Calculated properties

formula  space group  functional  remark  total magnetic moment [μB/formula unit]
Sr9Ti6O20(O2)  P2/m  r²SCAN+U  -  0.00
Cr2Rh3Ir4  C2/m  DFT-r2SCAN  -  0.00
clinoenstatite (magnesium metasilicate)  -  DFT-HSE06  -  0.00
chalcopyrite-type CuN₂P  -  DFT-r2SCAN  -  0.00
As₂Be₂O₇  P1̄, no. 2  DFT-PBEsol  -  0.00
Ca25Mg2O27  R-3m  r²SCAN+rVV10  -  0.00
HgIn3Ge3TaO14  R-3m  HSEsol  -  0.00
MoVSe4  P-6m2  DFT-r2SCAN  -  0.98
Br₄N₂SrZr₂  P2₁/m, no. 11  r²SCAN+rVV10  -  0.00
Co2Fe5Pd  Imm2  DFT-PBEsol  another spin order may be lower  16.13
Ti2Co  I4/mmm  DFT-r2SCAN  -  0.53
Nb8Mo7AsO32  Fmm2  r²SCAN+U  -  3.00
Fe6Sc2N  P4/mmm  DFT-PBEsol  another spin order may be lower  9.46
BNi₃Y  Imma, no. 74  DFT-r2SCAN  -  0.00
CInPr₃  Pm3̄m, no. 221  DFT-PBE  other calculations of this phase find no net moment  6.23
AgBi₆S₉  C2/m, no. 12  r²SCAN+rVV10  -  0.00
LuAuCd  P-62m  DFT-r2SCAN  -  0.00
H₃NSc₂  P3̄m1, no. 164  DFT-r2SCAN  -  0.00
C₃PY₅  Cmcm, no. 63  DFT-r2SCAN  the magnetic order is undecided  0.46
Al₂GaIr₅Zn₂  P4/mmm, no. 123  DFT-PBEsol  -  0.00
BaCaTe2S6  R3  DFT-r2SCAN  -  0.00
CN₂Ti₃  P3̄m1, no. 164  DFT-r2SCAN  -  0.00
Ta3ReSb12O32  P1  DFT-r2SCAN  -  0.00
wurtzite InN  P63mc  DFT-HSE06  -  0.00
CdCu₂MgO₄  C2/m, no. 12  DFT-r2SCAN  -  0.00
Na2BrCl3  C2/m  DFT-r2SCAN  -  0.00
Co₃Cu₄Fe₃  P3m1, no. 156  DFT-HSE06  another spin order may be lower  14.88
C₆NbTiW₄  P6̄m2, no. 187  revTPSS  another spin order may be lower  0.50
Co₃CuNi₂  P3̄m1, no. 164  PW91  -  6.07
Hf2Pt3  Cmcm  r²SCAN+rVV10  -  0.00
CrEuO₃  Pnma, no. 62  r²SCAN+U  -  6.0
HfLi₂MgO₄  I4̄m2, no. 119  DFT-r2SCAN  -  0.00